With dielectric-dependent PBE0, we obtain for amorphous Ge0.6Al0.4O1.31N0.33 on 4H-SiC (remark: a learned potential made the glass) a computed band gap of the dielectric of 5.514 eV.